[PBEsol] CdSc2Zn in Fm-3m: formation energy = -0.33 eV per atom
[r2SCAN] Cu2IrNa2O6 in C2/m: formation energy = -1.07 eV per atom